r²SCAN+D3(BJ)-ATM gives the V(Pd) (q = 0) defect (site 2 of 3) in In6Pd5 (space group C2/m, no. 12) (33-site supercell, μ_Pd at the Pd-rich limit) a defect formation energy of 1.17 eV.

DFT (r2SCAN) gives SnRhCuS4 (space group Imma, no. 74) (for T = 300 K) a κL along a in a single 100 nm grain of 4.0 W/m-K, a phonon thermal conductivity in the b direction inside one 100 nm grain of 3.6 W/m-K and a κL along c in a single 100 nm grain of 3.3 W/m-K.

DFT (r2SCAN) predicts that MgSiAsP (space group I212121, no. 24) has an average LO phonon energy of 50 meV.

hybrid DFT (HSE06) predicts that the Ca 2p3/2 photoelectron line of Ca5Ge3O11 (space group P-1, no. 2) has a binding energy EB (E_VBM = 0) of 342.87 eV.

evGW@r²SCAN predicts that BaSiP2O8 (space group C2/m, no. 12) (3 GPa) has a calculated minimum direct band gap of 9.064 eV.

r²SCANh predicts that eulytine (bismuth orthosilicate) has an elastic stiffness coefficient c33 of 144 GPa, an elastic stiffness coefficient c44 of 54.9 GPa and an elastic stiffness coefficient c66 of 54.9 GPa.

r²SCAN with HSE06 band edges predicts that the Ho(Ga) defect in ordered Ga0.25Al0.75N (space group Pmn21, no. 31) (in the growth limit that most favours this defect) has a formation energy with the Fermi level at midgap of 1.75 eV.

r²SCAN+rVV10 gives a-Ge50Si11Te39 (remark: a learned potential made the glass) a harmonic specific heat at 100 K of 0.193 J/g·K, a harmonic specific heat at 150 K of 0.229 J/g·K, a harmonic specific heat at 200 K of 0.248 J/g·K, a harmonic specific heat at 250 K of 0.258 J/g·K, a harmonic specific heat at 300 K of 0.264 J/g·K and a harmonic specific heat at 400 K of 0.270 J/g·K.

rVV10 gives the V(S) (q = 0) defect (site 1 of 3) in ordered TiPtS1.5Se2.5 (space group Pm, no. 6) (relative to the pure elements, supercell of 24 atoms) a defect formation energy of 3.02 eV.

G0W0+BSE gives thortveitite-type scandium pyrogermanate (space group C2/m, no. 12) a binding energy of the lowest Q = 0 exciton of 0.896 eV, a lowest dipole-allowed exciton energy of 6.497 eV and a real part of the complex refractive index at 589 nm with excitonic effects of 1.905. Measurements on Sc2Ge2O7 (C2/m) find a refractive index of 1.847.

DFT (r2SCAN) gives BaHf2O5 (space group C2/m) an enthalpy of formation of -3.62 eV/atom.

DFT (r2SCAN) gives ordered ScPt2Si0.5Ge0.5 (space group Amm2, no. 38) a calculated energy band gap of 0.00 eV.

hybrid DFT (HSE06) predicts that potassium uranate (0 0 1) (space group I4/mmm, no. 139) (slab thickness = 19.8 Å) has a calculated energy band gap of 3.95 eV.

DFT (r2SCAN) predicts that Al7Hf (space group Fm-3m, no. 225) has a CIE 1976 lightness of 89, a redness (a*) of 4, a CIELAB b* (+ yellow, − blue) of 4 and a chroma C* of 6.

DFT (r2SCAN) predicts that Pt3CoFe (space group P21/m, no. 11) has a Vzz(Fe) of 0.65 ×10²¹ V/m², a Vzz(Co) of -1.35 ×10²¹ V/m², a quadrupole asymmetry parameter for cobalt of 0.81, a modulus of the cobalt nuclear quadrupole coupling e²Qq/h of 13.7 MHz and a highest Co NQR frequency of 2.73 MHz.

DFT-PBEsol predicts that Ni2TaSi2 (space group Fmmm, no. 69) has a density of states within about 0.4 eV of the Fermi energy of 0.513 states/eV per atom and a frequency of the highest optical mode at Γ in the computed cell of 560.1 1/cm.

r²SCAN+rVV10 gives AuSe3 (space group Pnma) a nearest-neighbour spacing d(Se–Se) of 2.40 Å and a nearest-neighbour Au–Se distance of 2.53 Å.

DFT (r2SCAN) gives Rh4La2P3 (space group I-4m2, no. 119) a G-modulus of 63.8 GPa, a tensile modulus of 168 GPa, a lateral contraction ratio ν of 0.32, a density ρ of 8.05 g cm⁻³, a bulk modulus −V(∂P/∂V) of 156 GPa and an A^U of 0.14.

DFT-PBEsol predicts that GaSc3B (space group Pm-3m, no. 221) has a V/N of 19.1 Å³ per atom.

DFT (r2SCAN) predicts that Sn4InIr3Ba2 (space group P-4m2, no. 115) has a Vzz(Ba) of 4.86 ×10²¹ V/m², a quadrupole asymmetry parameter for barium of 0.80, a modulus of the barium nuclear quadrupole coupling e²Qq/h of 27.7 MHz, a highest Ba NQR frequency of 15.3 MHz, a Vzz(In) of -6.89 ×10²¹ V/m² and a quadrupole asymmetry parameter for indium of 0.00.

DFT (r2SCAN) predicts that Rh3Mg9La (space group C2/m, no. 12) has a width of the hyperbolic region of 0.00 eV and an average interband ε₂ between 800 and 2500 nm of 47.

DFT (r2SCAN) gives Ta3RhS6 (space group P6322, no. 182) a reflectance at a wavelength of 450 nm of 34 %, a reflectance at a wavelength of 550 nm of 30 %, a reflectance at a wavelength of 633 nm of 30 % and a reflectance at a wavelength of 650 nm of 32 %.

DFT (r2SCAN) gives Pt2Hf2Y (space group I4/mmm, no. 139) a K0 of 135 GPa.

PET-OMAD-S+D3(BJ) (machine-learned potential) gives MgHgZn2TeSe3 (space group Cm) (Cm order with 50% unlike pairs) an enthalpy of formation of -0.54 eV/atom.